- NiGaAlO4 [Imma]: r2SCAN+U √⟨u_a²⟩ of Al at 298 K 0.063 Å, r.m.s. amplitude of vibration of aluminum parallel to the b axis at 298 K 0.057 Å, square root of the c-axis mean-square displacement (MSD) of Al at 298 K 0.057 Å, √⟨u_a²⟩ of O at 298 K 0.064 Å, r.m.s. amplitude of vibration of oxygen parallel to the b axis at 298 K 0.063 Å, square root of the c-axis mean-square displacement (MSD) of O at 298 K 0.062 Å